First-principles data

Compound & Symmetry & Case & Theory & Remark & Result & observed \\
\hline
triclinic Tl₂FeSnCl₆ & #2 & - & r²SCAN+U+rVV10 & - & nearest neighbours (Fe–Cl) 2.43 Å; nearest neighbours (Sn–Cl) 2.78 Å; nearest neighbours (Tl–Cl) 3.20 Å & - \\
orthorhombic SrCu₂O₃ & #59 & (010) plane strained biaxially by -0.8% & PBEsol & - & longest distance from O to its first shell of neighbours 1.946 Å; strain normal to the (010) plane 0.507 % & - \\
orthorhombic CaLa₂Cu & #63 & - & r2SCAN & - & electrons per atom (filled shells, La 5d) 2.6; band centre from the Fermi level (filled shells, La 5d) -1.20 eV; electrons per atom (filled shells, La 4f) 0.1; band centre from the Fermi level (filled shells, La 4f) -1.15 eV; electrons per atom (filled shells, Cu 3d) 9.7; band centre from the Fermi level (filled shells, Cu 3d) -3.27 eV & - \\
orthorhombic Ti₃RuO₈ & #71 & - & r2SCAN & - & plasma frequency 0.29 eV; rms Fermi velocity 1.07 ×10⁵ m/s; resistivity times mean free path 674 ×10⁻¹⁶ Ω m²; lowest plasma frequency 0.26 eV; highest plasma frequency 0.31 eV; resistivity times mean free path along best axis 571 ×10⁻¹⁶ Ω m² & - \\
Ti2MnRh3 & Cmmm & - & r2SCAN & - & elastic constant (C44) 84.0 GPa; elastic constant (C55) 88.8 GPa; elastic constant (C66) 95.8 GPa & - \\
GaAsO4 & Cmcm & - & r2SCAN & - & energy above hull 19 meV/atom; cohesive energy 4.48 eV/atom; density 5.18 g/cm³ & GaAsO4 (hexagonal, P3121): density = 4.2 g/cm³ \\
MgAl₂O₄ (001)–Ru (0001) interface & - & - & r²SCAN+rVV10 & this method failed a lab check: a work of adhesion's change between two substrates & work of separation 0.94 J/m²; work of adhesion (at most twice the metal's surface energy) 0.94 J/m²; contact angle 135 degrees & - \\
rhombohedral Ca₂Co₃Cu & #166 & in the Ca₂Co₃Au lattice & PBEsol+DMFT & - & largest lasting moment of a d shell in the paramagnet 1.009 μB; largest instantaneous moment of a d shell 1.615 μB; mass enhancement of the quasiparticles 3.695 & - \\
hexagonal Sc₃PdPt₂Ga₃ & #189 & - & r2SCAN & - & shear modulus 46.6 GPa; Young's modulus 125 GPa; Poisson ratio 0.34; density 9.04 g/cm³; hydrostatic bulk modulus 125 GPa; universal anisotropy index 1.3 & - \\
CuAlTe0.208S1.792 & I-42d & random alloy & r²SCAN+rVV10 & - & volume 19.0 Å³/atom & - \\
CsGdZnSe3 & Cmcm & at 300 K & r²SCAN+rVV10 & - & lattice thermal conductivity 1.5 W/(m K); isotopically pure lattice thermal conductivity 1.5 W/(m K); lattice thermal conductivity in 100 nm grains 1.2 W/(m K); lattice thermal diffusivity 1.1 mm²/s; isochoric heat capacity 1.33 MJ/(m³ K); heat capacity weighted anharmonic linewidth percent of frequency 2.0 & - \\
monoclinic PbCu₂SiSe₂Te₂ & #5 & - & PBEsol & - & volume 24.4 Å³/atom & - \\
monoclinic Ba₃Sb₂S₇ & #15 & electron self-trapping & r²SCAN+rVV10 & - & trapping energy 0.64 eV & - \\
tetragonal BeAl₂SiN₄ & #121 & vacancy on the N sublattice (V(N)) & r²SCAN with HSE06 band edges & - & zero phonon line (electron capture at charge +2) 3.62 eV; relaxation energy (electron capture at charge +2) 1.17 eV; mean phonon energy (electron capture at charge +2) 67 meV; lower bound on the Huang Rhys factor (electron capture at charge +2) 17.6; classical barrier to nonradiative capture (electron capture at charge +2) 1.28 eV; emission peak if radiative (electron capture at charge +2) 2.45 eV & - \\
tetragonal Lu₂SbO₂ & #139 & - & MACE-MPA-0 (machine-learned potential) & - & volume 18.4 Å³/atom & - \\
TiSi₂ (021) (Cmcm)/hexagonal MgTe (10-10) interface & - & - & r²SCAN+rVV10 & this method failed a lab check: work of separation & work of separation 0.66 J/m² & - \\
cubic ZrV₂O₇ & #205 & - & r2SCAN & - & mean Bader charge (Zr) 2.78 e; mean Bader charge (V) 2.33 e; mean Bader charge (O) -1.06 e & - \\
orthorhombic Cd₃SeS₂ & #43 & - & r²SCAN+rVV10 & - & shear modulus 16 GPa; Young's modulus 43 GPa & - \\
Pd5CdSe & P4/mmm & - & r2SCAN & - & states at the Fermi level 0.34 per eV per atom & - \\
YPd8Pt4 & I4/mmm & - & r2SCAN & - & states at the Fermi level 1.06 per eV per atom & - \\
rhombohedral K₄ZnAs₂ (0001) & #166 & - & r²SCAN+rVV10 & - & surface energy 0.22 J/m2 & - \\
monoclinic YIn₂PuSe₄ & #10 & - & r²SCAN+rVV10 & - & formation energy -1.39 eV/atom & - \\
monoclinic Sr₈AuIn₂ & #12 & - & r2SCAN & - & cohesive energy 2.43 eV/atom; density 4.28 g/cm³ & - \\
HfZrO4 & P4/nbm & (100) surface, ending in 2 O over HfZr & r2SCAN & - & filled surface states above valence top 0.72 eV; tensile surface stress averaged over directions 3.9 N/m & - \\